Computed values

crystal	space group	theory	result
Sr2V3O9	Cc	r2SCAN+rVV10	volume of the unit cell 729.1 Å³; number of formula units Z 4
InB7P6As2	P3m1	r2SCAN+D3(BJ)	unit cell volume 216.8 Å³; number of formula units Z 1; volume per atom 13.55 Å³
ZnSbCl7	P-1	r2SCAN+rVV10	cell volume (Z = 2) 451.1 Å³
CoZn2V2O8	C2/c	PBE+U	unit cell volume 550.7 Å³; number of atoms in the cell 52; volume per atom 10.59 Å³
SrCa4O5	I4/m	r²SCAN	conventional cell volume 289.0 Å³; number of formula units Z 2
BaSr3Sc2Nb2O12	P4mm	MACE-MPA-0 (machine-learned potential)	unit-cell volume 280.3 Å³; number of formula units Z 1; volume per atom 14.01 Å³
Li2InAlSe2S2	C2	r2SCAN50	unit-cell volume (16 atoms) 354.1 Å³
Bi2Te5	C2/m	rVV10	cell volume (14 atoms) 513.7 Å³
Mn6IrFeN2	Fm-3m	PET-OMat-S (machine-learned potential)	unit cell volume (Z = 4) 439.2 Å³; volume per atom 10.98 Å³
PtNi2CuTi4	P4mm	r²SCAN	cell volume V 112.5 Å³; number of atoms in the cell 8; volume per atom 14.06 Å³
MnTi2O4 spinel	-	r²SCAN	volume of the conventional unit cell (Z = 8) 625.0 Å³
Ac3Cu4Ge4	Immm	r²SCAN	conventional cell volume (22 atoms) 476.3 Å³
La3Ni9Si2	Immm	r²SCAN	unit cell volume (28 atoms) 449.4 Å³
MgZrS2	P4/mmm	r²SCAN	unit cell volume (Z = 1) 72.16 Å³
Ge3SiO8	R-3	rigid-ion Morse (force field)	volume of the conventional unit cell (hexagonal axes) 313.1 Å³; number of formula units Z 3; volume per atom 8.698 Å³
Zr3PdPt3As4	Cm	PBEsol	cell volume (22 atoms) 446.0 Å³